First-principles data

## TlSbSiSe4 in P21/m, 121Sb Mössbauer spectrum
r2SCAN+rVV10 results
isomer shift against InSb (Sb): -7.26 mm/s
quadrupole coupling (Sb): 3.95 mm/s
field gradient Vzz (Sb): -9.00 ×10²¹ V/m²
field gradient's asymmetry (Sb): 0.90

## Mg2InGa4 in P1
r²SCAN results
electrons per atom (filled shells, Ga 4p): 2.4
band centre from the Fermi level (filled shells, Ga 4p): -3.45 eV

## V6CoSe2 in P-62m
GGA-PBEsol results
bulk modulus: 194 GPa

## MgGa2GeN4 in I-42m
r2SCAN+rVV10 results
volume: 11.5 Å³/atom

## Te3Se in C2/m
r2SCAN+rVV10 results
mean Bader basin volume (Te): 30.6 Å³
mean Bader basin volume (Se): 26.6 Å³

## Sc12C5S in C2/m
r²SCAN results
magnetisation: 0.022 T
spin polarisation at Fermi level: -28 %

## Y6SbTe2Se3 in C2/m
r2SCAN+rVV10 results
resistivity times mean free path along worst axis: 39.0 ×10⁻¹⁶ Ω m²

## LiHf3Se6 in P-3m1
r2SCAN+rVV10 results
plasma frequency along b: 3.30 eV
plasma frequency along c: 0.31 eV
highest plasma frequency of any direction: 3.30 eV

## Ba3SnS4 in Pmm2
r2SCAN+rVV10 and r2SCAN results
largest longitudinal e: 1.65 C/m²
size of hydrostatic d: 17.1 pC/N
largest longitudinal g: 235 mV m/N
largest thickness coupling k2: 15.6 %

## ordered In0.25Al0.75N in Cm
r²SCAN results
percent change of axes for 1 percent of volume (a): 0.34
percent change of axes for 1 percent of volume (b): 0.34
percent change of axes for 1 percent of volume (c): 0.33

## C18H8N2 in P2_1/c
r2SCAN+rVV10 results
shear modulus: 5.6 GPa
Young's modulus: 14.5 GPa
Poisson ratio: 0.29
density: 1.35 g/cm³
hydrostatic bulk modulus: 10.3 GPa
universal anisotropy index: 10

## Y6SnTe2Se3 in C2/m
r2SCAN+rVV10 results
mean interband ε2 from 800 to 2500 nm: 16

## SrBaTi2N4 in P4mm
GGA-PBEsol results
elastic constant C13: 71.65 GPa
elastic constant C33: 152.2 GPa
elastic constant C44: 43.99 GPa
Poisson's ratio (Hill average): 0.316
longitudinal speed of sound in a polycrystal: 6.009 km/s
transverse speed of sound in a polycrystal: 3.118 km/s

## Hf3Ti3Mo2WCu3 in Imm2
HSE results
density of states within about 0.4 eV of the Fermi level: 0.583 states/eV per atom
energy of mixing from HfTiMoCu and HfTiWCu in the F-43m structure: -1.493 meV/atom

## SrBePF in P4/nmm
r²SCAN results
bulk over shear modulus: 1.59
longitudinal sound speed: 6.03 km/s
transverse sound speed: 3.53 km/s
mean sound speed: 3.92 km/s
Debye temperature: 459 K
minimum lattice thermal conductivity: 1.1 W/(m K)

## (100) Ni4Cu3Zn surface in I4/mmm, film 9.9 angstroms in thickness
GGA-PBEsol results
surface energy: 2.09 J/m2

## Cs2Pb2O3 in I213
r2SCAN+rVV10 results
nearest neighbours (Pb–O): 2.17 Å
nearest neighbours (Cs–O): 3.13 Å

## C14H18Ag2Cl4N2 in C2/m, +3% biaxial strain parallel to (001)
TASK results
calculated band gap: 1.01 eV

## PtSc6O12 in R-3
r²SCAN results
states at the Fermi level: 0.18 per eV per atom

## Ta3N5 in Cmcm, W on Ta's site, site 8f at 0 0.13 0.56, in equilibrium with the phases into which the crystal would decompose
r2SCAN with HSE06 band edges results
formation energy with Fermi level at valence band top (charge -1): 3.65 eV
formation energy with Fermi level at valence band top (charge -2): 6.01 eV
formation energy with Fermi level at valence band top (charge -3): 8.78 eV

## Li2C5O5·2H2O in C2/c, neutral O vacancy
r2SCAN+rVV10 results
change of the net moment by a vacancy: 0.00 μB

## alpha-quartz silicon(IV) oxide in P3_221, pair made of Si-site C and Si-site Sn
HSE results
remark: the host may rearrange around C_Si–Sn_Si(-1)
net spin moment (charge -1): 1 μB

## Na4OAt2 in I4/mmm
r2SCAN+rVV10 results
electron effective mass: 0.23 m_e

## ZrFe4Ga8 in I4/mmm
r²SCAN results
resistivity times mean free path along worst axis: 28.6 ×10⁻¹⁶ Ω m²